Simulation summary

tetragonal AgNbHfMg (space group P4mm, #99) by TM -> volume of the conventional unit cell 75.21 Å³, number of formula units Z 1
trigonal InLiP (space group P-3m1, #164) by PBEsol -> volume of the conventional unit cell 123.7 Å³, number of atoms in the cell 6, volume per atom 20.61 Å³
CaY2O4 (space group Fd-3m) by PBEsol -> volume of the conventional unit cell 868.6 Å³, number of atoms in the cell 56
monoclinic Zn3CdMg2O6 (space group Cm, #8) by PBEsol -> volume of the conventional unit cell 299.6 Å³, number of atoms in the cell 24
cubic ZnCuTiMg (space group F-43m, #216) by LDA -> volume of the conventional unit cell (16 atoms) 231.1 Å³
monoclinic Mo3Ta (space group P2/m, #10) by optB88-vdW -> volume of the conventional unit cell 65.20 Å³, number of atoms in the cell 4
tetragonal MnMgKAs2 (space group I-4m2, #119) by r2SCAN -> volume of the conventional unit cell (10 atoms) 249.1 Å³
trigonal Nb2Ca4O9 (space group P-3m1, #164) by r2SCAN -> volume of the conventional unit cell 211.7 Å³, number of atoms in the cell 15